Computed values

We ran SevenNet-l3i5 (machine-learned potential) on Nd2VCrO6 (P4/mmm) and found that its volume of the conventional unit cell is 120.4 Å³ and its number of atoms in the cell is 10.
When BiPbAu (F4̄3m, no. 216) is calculated with r²SCAN, the cell volume V is 343.8 Å³, the number of atoms in the cell is 12 and the volume per atom is 28.65 Å³.
When ZrGeTe4 (Cmc21) is calculated with revTPSS, the cell volume (24 atoms) is 707.3 Å³.
When B4PAs2Sb (Pmm2) is calculated with GFN1-xTB (tight binding), the unit-cell volume (8 atoms) is 108.0 Å³.